{"formula": "TaPdTe4", "sg": "Cm", "case": "+1% biaxial strain in the (100) plane, other dimensions held", "xc": "DFT-LDA", "mean density of states in a window of roughly ±0.2 eV centred on EF [states/eV per atom]": 0.570}
{"formula": "Sn2OF2", "sg": "P21/m", "xc": "hybrid DFT (HSE06)", "calculated Eg [eV]": 2.1}
{"formula": "Sr2PdAuAl4", "sg": "Amm2", "xc": "DFT (r2SCAN)", "Drude plasma energy ħΩ_p [eV]": 4.32, "root-mean-square Fermi velocity [×10⁵ m/s]": 6.21, "product of resistivity and mean free path [×10⁻¹⁶ Ω m²]": 17.4, "minimum plasma energy ħω_p [eV]": 3.64, "highest plasma frequency ωp in any direction [eV]": 4.88, "electrical resistivity times electron mean free path (ρ·λ) for transport along the best axis [×10⁻¹⁶ Ω m²]": 14.6}
{"formula": "ZnCrTi(PO4)3", "sg": "R3c", "xc": "r²SCAN+U", "E above hull [meV per atom]": 8, "ρ [g/cm^3]": 3.48}